Computed values

compound & symmetry & case & method & remark & result \\
\hline
AgCuGa2Te2Se2 & C2 & - & r²SCAN + spin-orbit coupling & The undoped crystal's own electrons and holes change the coefficient by 10 μV/K or more up to 10¹⁸ per cm³ at 600 K and up to 10¹⁹ at 900 K, and the second set's often at heavier doping and lower temperature too. Those values, of which some even have their sign reversed, hang on the gap, and on giving electrons and holes the same relaxation time. r2SCAN usually makes a gap too narrow. HSE06 gives these bands a gap of 1.07 eV & Seebeck coefficient along the most conductive principal axis at 300 K without doping -568 μV K⁻¹; Seebeck coefficient along the most conductive principal axis at 600 K without doping -309 μV K⁻¹; Seebeck coefficient along the most conductive principal axis at 900 K without doping -212 μV K⁻¹; 300 K undoped thermopower along the axis of second-highest σ -658 μV K⁻¹; 600 K undoped thermopower along the axis of second-highest σ -329 μV K⁻¹; 900 K undoped thermopower along the axis of second-highest σ -226 μV K⁻¹ \\
Cu2LaSn2 & P4/nmm & - & r²SCAN & - & volumetric mass density 7.79 g/cm3 \\
Co2NTi6 & P21/c & - & r²SCAN & - & N NQCC (absolute value) 0.261 MHz; highest zero-field quadrupole resonance frequency of the N nuclei 0.226 MHz \\
beta-Li3TaO4 & C2/c & interstitial Ta & r²SCAN with HSE06 band edges & - & trap level Et − Ev (+5/+3) 3.71 eV; trap depth Ec − Et (+5/+3) 2.50 eV; trap level Et − Ev (+3/+2) 4.25 eV; trap depth Ec − Et (+3/+2) 1.96 eV; trap level Et − Ev (+2/+1) 4.34 eV; trap depth Ec − Et (+2/+1) 1.87 eV \\
Ca2CrO6Ru & P21/c & - & r²SCAN+U and HSE06 & - & highest LO frequency of the IR-active modes 772 cm⁻¹ \\
YHSeS & Pm & - & r²SCAN+rVV10 & - & energy relative to the composition-weighted average of YHSe2 and YHS2 in their Pmn21 forms 9.035 meV/atom \\
NaRbTe & P4/nmm & - & HSE & - & calculated Eg^dir 2.85 eV; calculated band gap with SOC 2.56 eV; calculated smallest same-k valence-to-conduction gap with SOC 2.60 eV \\
Hf2NSn & P63/mmc & constrained to the Hf2GeN lattice & r²SCAN & - & lowest Γ-point phonon frequency excluding acoustic modes (imaginary reported as negative) 72.10 cm⁻¹ \\